Calculated properties

[r2SCAN+U shifted to the HSE06 gap] triclinic CaVF6 (P-1): long-wavelength refractive index = 1.50, electronic dielectric constant = 2.26, n at 589 nm = 1.52, optical anisotropy Δn in the long-wavelength limit = 0.018, double refraction for 589 nm light = 0.019, Abbe number = 41
[r2SCAN+U shifted to the HSE06 gap] Li2MnO2F (P-1): refractive index n for 589 nm light polarised at 44° to the c axis = 1.73, refractive index n for 589 nm light polarised at 46° to the c axis = 1.91, refractive index at 589 nm in a direction 6° from the a axis = 2.05